Simulation summary

Formula & Symmetry & Method & Remark & Total magnetic moment per formula unit [μB] \\
\hline
O$_5$RbSbSi & Immm & DFT (r2SCAN) & - & 0.00 \\
CaNaNb$_3$O$_{18}$W$_3$ & P$\bar{3}$m1 & DFT (r2SCAN) & - & 0.00 \\
V2CoRh9 & P4/mmm & DFT (r2SCAN) & - & 0.00 \\
FeS$_3$U & Cmcm & DFT (r2SCAN) & another spin order may be lower & 3.96 \\
GeMgMn & P4/nmm & LAK & other calculations of this phase find no net moment & 3.29 \\
AgCs$_3$Te & P4/nmm & DFT (r2SCAN) & - & 0.00 \\
Y5Ge2Te2 & Cmce & r2SCAN+rVV10 & the magnetic order is undecided & 0.56 \\
Ba3GeSi2O9 & Amm2 & DFT (r2SCAN) & - & 0.00 \\
La$_2$Rh$_4$Sb$_3$Ti & P$\bar{4}$m2 & DFT (r2SCAN) & - & 1.83 \\
CeK$_3$P$_2$S$_8$ & P2$_1$/c & PBEsol+SOC & - & 0.93 \\
Li5NBr2 & Immm & DFT (r2SCAN) & - & 0.00 \\
Zr2CAs & P63/mmc & r2SCAN+rVV10 & - & 0.00 \\
SmRh & Pm-3m & hybrid DFT (HSE06) & other calculations of this phase find no net moment & 5.88 \\
Ni5Ge3 & C2/c & DFT-PBEsol & - & 0.00 \\
AuCa$_2$O$_6$Ru & R3 & DFT-PBEsol & another spin order may be lower & 1.0 \\
Ca2CuZn2P3 & P63/mmc & r2SCAN+rVV10 & - & 0.00 \\
C14H18CuMo4N10O13 & P-1 & r2SCAN+rVV10 & - & 1.00 \\
L10 CoPt & - & DFT (LDA) & - & 2.18 \\
CuSi$_2$W & C2/m & DFT (r2SCAN) & - & 0.00 \\
La$_3$Mn$_4$O$_{12}$Sr & Im$\bar{3}$m & r2SCAN+U & - & 15.0 \\
B$_2$FeO$_6$Ru & P$\bar{1}$ & r2SCAN+U & - & 0.00 \\
zinc silicon phosphide (ZnSiP$_2$) & P$\bar{4}$m2 & r2SCAN+rVV10 & - & 0.00 \\
CaCo$_2$MnO$_6$ & Cmcm & r2SCAN+U & the magnetic order is undecided & 3.0 \\
B2 Er1 Rh3 & #191 & DFT (r2SCAN) & 4f moments left out & 0.00 \\